{"compound": "ordered Zr0.5Ti0.5Mn2", "space_group": "R3m, no. 160", "method": "DFT-r2SCAN", "cohesive energy [eV/atom]": 4.00, "states at Fermi level [per eV per atom]": 0.69, "unenhanced Sommerfeld coefficient [mJ/(mol K²)]": 4.86, "density [g/cm³]": 6.43}
{"compound": "Rb2PtF6", "space_group": "P-3m1, no. 164", "method": "DFT-r2SCAN", "vibrational entropy (50 K) [J/(mol K)]": 42.3, "vibrational entropy (100 K) [J/(mol K)]": 107.1, "vibrational entropy (200 K) [J/(mol K)]": 207.9, "vibrational entropy (298 K) [J/(mol K)]": 280.8, "vibrational entropy (600 K) [J/(mol K)]": 424.8, "vibrational entropy (1000 K) [J/(mol K)]": 536.4}
{"compound": "kusachiite (Bi2CuO4)", "method": "r2SCAN+U, quasi-harmonic to first order, at constant pressure, with the electrons' part, if any", "heat capacity at constant pressure at 300 K by r2SCAN+U [J/(mol K)]": 145.6}
{"compound": "Ca5MnPb3", "space_group": "P6_3/mcm, no. 193", "method": "DFT-r2SCAN", "energy above hull [meV/atom]": 125, "cohesive energy [eV/atom]": 2.95, "states at Fermi level [per eV per atom]": 0.32, "unenhanced Sommerfeld coefficient [mJ/(mol K²)]": 6.75, "density [g/cm³]": 5.50, "formation energy with spin-orbit coupling [eV/atom]": -0.520}
{"compound": "wurtz-kesterite Li2ZnGeSe4", "method": "DFT-r2SCAN", "vibrational entropy (50 K) [J/(mol K)]": 36.8, "vibrational entropy (100 K) [J/(mol K)]": 96.0, "vibrational entropy (200 K) [J/(mol K)]": 194.4, "vibrational entropy (298 K) [J/(mol K)]": 264.0, "vibrational entropy (600 K) [J/(mol K)]": 396.8, "vibrational entropy (1000 K) [J/(mol K)]": 497.6}
{"compound": "La6CoIn2", "space_group": "C2/m", "method": "DFT-r2SCAN", "energy above hull [meV/atom]": 15, "cohesive energy [eV/atom]": 4.04, "states at Fermi level [per eV per atom]": 0.92, "unenhanced Sommerfeld coefficient [mJ/(mol K²)]": 19.44, "density [g/cm³]": 6.51}
{"compound": "NaVTe3", "space_group": "C222_1, no. 20", "method": "PBEsol+DMFT", "electronic heat capacity coefficient γ [mJ/(mol K²)]": 3.585}
{"compound": "YPt2B", "space_group": "P6222", "method": "DFT-r2SCAN", "vibrational entropy (50 K) [J/(mol K)]": 18.0, "vibrational entropy (100 K) [J/(mol K)]": 51.2, "vibrational entropy (200 K) [J/(mol K)]": 99.6, "vibrational entropy (298 K) [J/(mol K)]": 132.4, "vibrational entropy (600 K) [J/(mol K)]": 196.8, "vibrational entropy (1000 K) [J/(mol K)]": 246.4}
{"compound": "Zr2TiPd4As4", "space_group": "Pm", "method": "DFT-r2SCAN", "energy above hull [meV/atom]": 0.0, "cohesive energy [eV/atom]": 4.87, "states at Fermi level [per eV per atom]": 0.12, "unenhanced Sommerfeld coefficient [mJ/(mol K²)]": 3.0, "density [g/cm³]": 8.18}
{"compound": "amorphous Co70B30", "method": "DFT-r2SCAN", "remark": "a learned potential made the glass", "vibrational entropy at 300 K [k_B per atom]": 2.73, "zero-point energy [meV/atom]": 55.2}
{"compound": "AgCu2InSe4", "space_group": "I-42m", "system": "on the lattice of AgCd2InSe4", "method": "PBEsol+DMFT", "electronic heat capacity coefficient γ [mJ/(mol K²)]": 21.160}
{"compound": "Ca3Au7Si4", "space_group": "C2/m, no. 12", "method": "DFT-r2SCAN", "energy above hull [meV/atom]": 41, "cohesive energy [eV/atom]": 4.01, "states at Fermi level [per eV per atom]": 0.31, "unenhanced Sommerfeld coefficient [mJ/(mol K²)]": 10.1, "density [g/cm³]": 10, "formation energy with spin-orbit coupling [eV/atom]": -0.543}
{"compound": "CaHf2TiN4", "space_group": "Imma, no. 74", "method": "DFT-r2SCAN", "energy above hull [meV/atom]": 102, "cohesive energy [eV/atom]": 6.61, "states at Fermi level [per eV per atom]": 0.29, "unenhanced Sommerfeld coefficient [mJ/(mol K²)]": 5.44, "density [g/cm³]": 8.90, "formation energy with spin-orbit coupling [eV/atom]": -1.777}
{"compound": "SrMn7O12", "space_group": "Im-3, no. 204", "method": "r2SCAN+U", "isochoric heat capacity (50 K) [J/(mol K)]": 42, "isochoric heat capacity (100 K) [J/(mol K)]": 140, "isochoric heat capacity (200 K) [J/(mol K)]": 310, "isochoric heat capacity (298 K) [J/(mol K)]": 392, "isochoric heat capacity (600 K) [J/(mol K)]": 468, "isochoric heat capacity (1000 K) [J/(mol K)]": 488}
{"compound": "epsilon1-Cu3Ge", "space_group": "Pmmn", "method": "first-order quasi-harmonic phonons in HSE06 (with r2SCAN's k-mesh correction)", "mean linear thermal expansion at 300 K by HSE06 [10⁻⁶/K]": 20.9, "mean Grüneisen parameter at 300 K by HSE06": 2.40, "thermal pressure coefficient at 300 K by HSE06 [MPa/K]": 7.49, "Reuss bulk modulus at 300 K by HSE06 [GPa]": 111.9, "heat capacity at constant pressure at 300 K by HSE06 [J/(mol K)]": 100.8, "volume at 300 K with vibrations by HSE06 [Å³ per atom]": 13.01}
{"compound": "CuAgAl2Se4", "space_group": "I-4, no. 82", "method": "PET-OMAD-S (machine-learned potential)", "mean linear thermal expansion coefficient at 300 K [10⁻⁶/K]": 5.561, "mean Grüneisen parameter at 300 K": 0.636, "heat capacity at constant pressure at 300 K [J/(mol K)]": 185.44, "entropy at 298.15 K [J/(mol K)]": 290.56}